Na2Rh2NpS6 in C2/m, 237Np Mössbauer spectrum by r²SCAN -> isomeric shift of Np referred to NpAl2 -5 mm/s
lithium neptunium plutonium selenide Li3NpPu2Se6 in #12, 237Np Mössbauer spectrum by r²SCAN -> isomeric shift of Np referred to NpAl2 22 mm/s
cubic perovskite BaNpO3, 237Np Mössbauer spectrum by r²SCAN -> isomeric shift of Np referred to NpAl2 -11 mm/s, Np quadrupole interaction eQV_zz 0.00 mm/s
NpOI in #129, 237Np Mössbauer spectrum by r2SCAN+rVV10 -> isomeric shift of Np referred to NpAl2 26 mm/s
AuNp(PO4)2 in #2, 237Np Mössbauer spectrum by r²SCAN -> isomeric shift of Np referred to NpAl2 -34 mm/s
Na2BaNpCl8 in P2/m, 237Np Mössbauer spectrum by r²SCAN -> isomeric shift of Np referred to NpAl2 -4 mm/s